[r2SCAN+rVV10] Au₃La₃Sb₄ (space group I4̄3d), neutral V_Au defect, Au-rich growth conditions: formation energy of the unrelaxed defect = 1.35 eV
[r2SCAN] NiErC₂ (space group Amm2), neutral V_Er defect, Er-rich growth conditions: formation energy of the unrelaxed defect = 4.20 eV, ΔM_tot (excluding 4f moments) = 0.0 μB